Crystal	Space group	System	Theory	Result
SrCa4Sn15	P4/mmm	-	r2SCAN	N(EF) 0.23 per eV per atom
Ag2HgGeTeS3	Cm	Te vacancy, in the growth that favours it most	r2SCAN+rVV10 with HSE06 band edges	formation energy (charge +2, Fermi level at VBM) 0.99 eV; formation energy (charge 0, Fermi level at VBM) 0.99 eV; formation energy (charge -2, Fermi level at VBM) 2.38 eV